formula & space group & system & functional & remark & result \\
\hline
Sc$_{6}$HfZr$_{2}$N$_{6}$ & P$\bar{3}$1m & neutral N vacancy & r2SCAN+rVV10 & - & change of the net moment by a vacancy 1.27 μB \\
Ba$_{7}$Mn(BO$_{3}$)$_{6}$ & R$\bar{3}$ & - & hybrid DFT (HSE06) & - & sizes of the largest moments within atomic spheres (Mn) 2.76 μB \\
Dy$_{2}$NiAs$_{2}$ & P6$_{3}$/mmc & electrons & r2SCAN+SOC & The undoped crystal's own electrons and holes change the coefficient by 10 μV/K or more up to 10²¹ per cm³ at 300 K, up to 10²¹ at 600 K and up to 10²¹ at 900 K, and the second set's often at heavier doping and lower temperature too. Those values hang on the overlap, and on giving electrons and holes the same relaxation time. r2SCAN can close a real gap. In the DFT code and without spin-orbit coupling, HSE06 gives these bands no gap & Seebeck coefficient at 600 K (doping 1e+18 per cm³) -17 μV/K; Seebeck coefficient at 600 K (doping 1e+19 per cm³) -17 μV/K; Seebeck coefficient at 600 K (doping 1e+20 per cm³) -19 μV/K; Seebeck coefficient at 600 K (doping 1e+21 per cm³) -28 μV/K \\
BaSrCu$_{2}$S$_{2}$F$_{2}$ & P4mm & - & DFT (r2SCAN) & signs depend on the cell's orientation & ions' part of the Pockels coefficient (r13) 1.02 pm/V; ions' part of the Pockels coefficient (r33) -1.39 pm/V; ions' part of the Pockels coefficient (r51) -0.29 pm/V \\
Ca$_{4}$C$_{3}$S & R3m & - & r2SCAN+rVV10 & - & energy above hull 101 meV/atom; cohesive energy 5.09 eV/atom; density 2.23 g/cm³ \\
La$_{2}$AgZn$_{3}$In$_{4}$ & P$\bar{4}$m2 & - & DFT (r2SCAN) & - & field gradient Vzz (La) 5.30 ×10²¹ V/m²; field gradient's asymmetry (La) 0.36; quadrupole coupling size (La) 26.4 MHz; highest NQR line (La) 5.58 MHz; field gradient Vzz (Ag) -4.00 ×10²¹ V/m²; field gradient's asymmetry (Ag) 0.00 \\
Ta$_{2}$NiS$_{5}$ & Cmcm & - & HSE06+SOC & - & undoped conductivity over relaxation time (300 K) 0.00072 ×10¹⁸ per Ω m s; undoped conductivity over relaxation time (600 K) 0.16 ×10¹⁸ per Ω m s; undoped conductivity over relaxation time (900 K) 1.1 ×10¹⁸ per Ω m s \\
SrMoF$_{6}$ & P312 & - & rSCAN & - & largest spin moment on one atom 1.731 μB \\
Ni$_{2}$Sn$_{3}$ & P6$_{3}$/mmc & - & DFT (r2SCAN) & - & colour CIELAB (L*) 84; colour CIELAB (a*) -3; colour CIELAB (b*) 3; colour CIELAB (C*) 5 \\
Ti3VC4 & I4/mmm & - & DFT (r2SCAN) & - & elastic constant (C11) 562 GPa; elastic constant (C12) 133 GPa; elastic constant (C13) 136 GPa; elastic constant (C33) 565 GPa; elastic constant (C44) 199 GPa; elastic constant (C66) 201 GPa \\
Zr3P & P42/n & (110) surface & DFT (PBEsol) & - & surface energy 1.91 J/m² \\
AgZnAlF6 & P-31c & Zn on Ag's site & r2SCAN with HSE06 band edges & - & transition level above valence band (+1/0) 3.64 eV; transition level below conduction band (+1/0) 1.01 eV; transition level above valence band (0/-1) 4.25 eV; transition level below conduction band (0/-1) 0.40 eV \\